At the r2SCAN+rVV10 level, Pnma NiSi(011) on Cmmm Nb5B6(010) shows a work of separation of 4.54 J/m², a shortest distance across of 2.21 Å and a contact potential of 0.800 eV. At the r2SCAN+U+SOC level, electrons in Cs₂NiF₆ (Fm-3m) (remark: The electrons are so heavy that they may hop rather than move in bands, which the calculation assumes) shows a Seebeck coefficient at 900 K (doping 1e+18 per cm³) of -838 μV/K, a Seebeck coefficient at 900 K (doping 1e+19 per cm³) of -639 μV/K, a Seebeck coefficient at 900 K (doping 1e+20 per cm³) of -440 μV/K and a Seebeck coefficient at 900 K (doping 1e+21 per cm³) of -239 μV/K.